RbVMoCl6 in P3m1 | r²SCAN+rVV10 | cell volume V 249.8 Å³ | number of formula units Z 1
In₃AlP₃Sb in Pmm2, no. 25 | HSE06 | cell volume V (8 atoms) 211.3 Å³
MgCo2O3 in Cmmm | HSE06 | cell volume V 227.8 Å³ | number of formula units Z 4 | volume per atom 9.490 Å³
MnFe₂ in Cmcm, no. 63 | r2SCAN | cell volume V (12 atoms) 156.8 Å³ | volume per atom 13.07 Å³
Mg₃AgSb₃ in P3m1, no. 156 | r²SCAN+rVV10 | cell volume V (77 atoms) 1925 Å³
Ba₃Cr₂O₈ in R3̄m, no. 166 | HSE06 | cell volume V (hexagonal axes) 612.7 Å³ | number of atoms in the cell 39
AgS in Pnnm, no. 58 | r²SCAN+rVV10 | cell volume V 172.3 Å³ | number of formula units Z 4 | volume per atom 21.54 Å³
TaMo in Cmmm | PBEsol | cell volume V (Z = 2) 65.24 Å³
CsSnBrCl₂ in I4/mcm, no. 140 | r²SCAN+rVV10 | cell volume V 690.0 Å³ | number of formula units Z 4 | volume per atom 34.50 Å³
La₃Rh₂Zn₄ in C2/m, no. 12 | r2SCAN | cell volume V 398.5 Å³ | number of atoms in the cell 18
YHgO6I in P312 | MS1 | cell volume V (9 atoms) 125.7 Å³
Sb₂SiO₅ in P4̄2₁m, no. 113 | PBE | cell volume V (16 atoms) 411.7 Å³
PdSe2 in P21/c | r²SCAN+rVV10 | cell volume V 132.0 Å³ | number of formula units Z 2
Mg₂SeS in Pmc2₁, no. 26 | SevenNet-l3i5+D3(BJ) (machine-learned potential) | cell volume V 192.1 Å³ | number of formula units Z 2
OsInO₄ in P2₁/c, no. 14 | PBEsol | cell volume V 140.7 Å³ | number of atoms in the cell 12
omega-Nb | RPBE | cell volume V 56.19 Å³ | number of atoms in the cell 3 | volume per atom 18.73 Å³
Mn₄AuC₂As in P6̄m2, no. 187 | PET-OMat-S (machine-learned potential) | cell volume V (8 atoms) 93.94 Å³
Y₃GaI₃ in P3̄1m, no. 162 | PBE | cell volume V (Z = 2) 523.7 Å³ | volume per atom 37.41 Å³
ZrNF in P2₁/c, no. 14 | HSE06 | cell volume V (12 atoms) 151.3 Å³
Mg₃Zn₂Se₅ in C2/m, no. 12 | r2SCAN | cell volume V (20 atoms) 396.6 Å³
YAuAgIn in F-43m | r2SCAN | cell volume V (Z = 4) 334.7 Å³
K3MnPb4 in Pmmn | PBE | cell volume V (16 atoms) 634.2 Å³
Ti₂Mo₅ in C2/m, no. 12 | HSE06 | cell volume V 216.4 Å³ | number of formula units Z 2
Fe4Pt4Ni in I4/mmm | PBEsol | cell volume V (Z = 2) 236.5 Å³
VMoNbS₆ in Cm, no. 8 | LDA | cell volume V 301.3 Å³ | number of atoms in the cell 18
Cu4Zn3Ga2 in R-3m | r2SCAN | cell volume V (hexagonal axes) 367.7 Å³ | number of formula units Z 3
Hf₂N₂Te in P4₂/mmc, no. 131 | r2SCAN | cell volume V 383.0 Å³ | number of atoms in the cell 20
monoclinic YNbO₄ | MACE-MPA-0+D3(BJ) (machine-learned potential) | cell volume V 302.2 Å³ | number of atoms in the cell 24
Ta₂CN in Cmc2₁, no. 36 | PBEsol | cell volume V (Z = 4) 174.9 Å³ | volume per atom 10.93 Å³
Cu₂GaInS₄ in I4̄, no. 82 | MACE-MPA-0+D3(BJ) (machine-learned potential) | cell volume V 315.8 Å³ | number of formula units Z 2
Na₂Ti₃O₇ in P2₁/m, no. 11 | PBE | cell volume V 298.1 Å³ | number of formula units Z 2
InNbO2F2 in Pna21 | HSE06 | cell volume V 380.6 Å³ | number of formula units Z 4